First-principles data

Formula & Symmetry & Method & Result \\
\hline
tripotassium hexafluorocobaltate & C2/c, no. 15 & r²SCAN+U & cell volume (Z = 8) 1234 Å³ \\
Nb2TiVS2O6 & Amm2 & r²SCAN & cell volume 307.9 Å³; number of atoms in the cell 24 \\
orthorhombic potassium metaniobate & - & r²SCANh & cell volume 129.1 Å³; number of atoms in the cell 10; volume per atom 12.91 Å³ \\
PbSi & Fm$\bar{3}$m, no. 225 & PBE & cell volume (8 atoms) 201.6 Å³ \\
strontium carbonate & P6$_{3}$/m, no. 176 & r²SCAN & cell volume (Z = 6) 501.9 Å³ \\
rock-salt ScN & Fm-3m & PBEsol & cell volume (8 atoms) 89.47 Å³; volume per atom 11.18 Å³ \\
Hf$_{2}$WPd & Cmmm, no. 65 & r²SCAN+D3(BJ) & cell volume (8 atoms) 143.2 Å³ \\
Mg$_{5}$ZnO$_{6}$ & R32, no. 155 & OFR2 & cell volume (hexagonal axes) 395.3 Å³; number of formula units Z 3 \\
Ge$_{2}$Sn$_{2}$STe$_{3}$ & P4/mmm, no. 123 & vdW-DF2 & cell volume 257.0 Å³; number of formula units Z 1; volume per atom 32.12 Å³ \\
Cu$_{2}$RhBr$_{6}$ & R$\bar{3}$, no. 148 & rVV10 & cell volume (hexagonal axes) 656.3 Å³; number of formula units Z 3 \\
BaTiS3 & Cc & r²SCANh & cell volume 473.4 Å³; number of formula units Z 4; volume per atom 23.67 Å³ \\
Ti$_{4}$Al$_{3}$Si$_{5}$ & Cm, no. 8 & r²SCAN & cell volume (Z = 2) 354.8 Å³ \\
HgGeN2 & Pna21 & r²SCANh & cell volume (Z = 4) 214.1 Å³ \\
Ti$_{2}$Pt$_{2}$NiCuAl$_{2}$ & P$\bar{4}$m2, no. 115 & PBEsol & cell volume 111.5 Å³; number of atoms in the cell 8 \\
ZrCu$_{4}$Al$_{8}$ & I4/mmm, no. 139 & r²SCAN & cell volume (Z = 2) 376.0 Å³ \\
Hg$_{3}$Cd$_{3}$S$_{5}$Se & P3m1, no. 156 & PBEsol & cell volume 307.2 Å³; number of atoms in the cell 12; volume per atom 25.60 Å³ \\
Au2GeSe3 & Cm & PBEsol & cell volume 576.4 Å³; number of atoms in the cell 24 \\
InAlP$_{2}$ & C2/m, no. 12 & MS-B86bl & cell volume 147.9 Å³; number of formula units Z 2; volume per atom 18.49 Å³ \\
Ga$_{2}$GeSe$_{2}$ & P3m1, no. 156 & optB86b-vdW & cell volume 247.6 Å³; number of atoms in the cell 10 \\
AlB2P3 & Cmcm & rev-vdW-DF2 & cell volume (Z = 4) 429.0 Å³ \\
KPb2PCl2 & P-6m2 & r²SCAN & cell volume (6 atoms) 173.7 Å³ \\
Zr$_{3}$PdZn$_{2}$ & P4mm, no. 99 & r²SCAN & cell volume 111.8 Å³; number of atoms in the cell 6; volume per atom 18.63 Å³ \\
Y$_{2}$Rh$_{2}$Si & C2/c, no. 15 & r²SCAN & cell volume (20 atoms) 389.2 Å³ \\
NiAl3 & R-3m & PBEsol & cell volume (hexagonal axes) 170.1 Å³; number of atoms in the cell 12 \\